Calculated properties

KPt2S3 [R-3m] by r2SCAN → energy to give off solid S 0.85 eV per S atom, mass that the first step gives off as S 3.1 %